First-principles data

tetragonal Ba2Ag2NiO2Se2 (I4/mmm, no. 139) by DFT (r2SCAN) → ab-plane hole mass 0.63 mₑ, c-axis hole effective mass 2.3 mₑ
monoclinic MgZnSe2 (Cm, no. 8) by r2SCAN+rVV10 → m_h* along b 0.77 mₑ, hole effective mass at 21° from the normal to the bc plane 0.96 mₑ, hole effective mass at 21 degrees from the crystallographic c direction 1.4 mₑ
monoclinic barium chromate(VI) (BaCrO4) (P21/c, no. 14) by DFT (r2SCAN) → hole effective mass at 17° from the normal to the bc plane 5.0 mₑ, m_h* along b 6.1 mₑ, hole effective mass at 17 degrees from the crystallographic c direction 12 mₑ
monoclinic calcium thiosilicate (Ca2SiS4) (P21, no. 4) by DFT (r2SCAN) → m_h* along b 0.85 mₑ, m*_h (∥ [101]) 3.1 mₑ, hole mass 10° off [10−1] 5.2 mₑ
Mg2TeSe (Cm) by r2SCAN+rVV10 → m_h* along b 0.29 mₑ, hole effective mass at 16° from the normal to the bc plane 3.5 mₑ, hole effective mass at 16 degrees from the crystallographic c direction 12 mₑ
orthorhombic Na5CeSe4 (Immm, no. 71) by r2SCAN+rVV10 → a-axis hole effective mass 45 mₑ
Ba4AsPI2 (P2/m) by r2SCAN+rVV10 → m_h* along b 2.4 mₑ, hole effective mass at 12° from the normal to the bc plane 5.4 mₑ, hole effective mass at 12 degrees from the crystallographic c direction 9.5 mₑ
orthorhombic CsCuHgF6 (Imma, no. 74) by DFT (r2SCAN) → m_h* along b 1.2 mₑ, c-axis hole effective mass 4.6 mₑ, a-axis hole effective mass 7.2 mₑ
rhombohedral RbSmTe2 (R-3m, no. 166) by r2SCAN+rVV10 → ab-plane hole mass 0.38 mₑ, c-axis hole effective mass 2.4 mₑ
monoclinic Mn3Sc3S8 (C2/m, no. 12) by DFT (r2SCAN) → a-axis hole effective mass 1.2 mₑ, m_h* along b 3.9 mₑ, effective mass of holes along c* 17 mₑ
triclinic CaMoON2 (P1, no. 1) by DFT (r2SCAN) → hole effective mass m_h* at 8° from [100] 0.99 mₑ, hole mass 9° off [1−1−1] 1.7 mₑ, hole effective mass m_h* at 30° from the b* axis 9.5 mₑ
triclinic C26H16N8O4 (P-1, no. 2) by r2SCAN+rVV10 → hole effective mass m_h* at 22° from [100] 1.7 mₑ, hole mass 13° off [1−10] 8.1 mₑ, effective mass of holes at 13° to the ab-plane normal 22 mₑ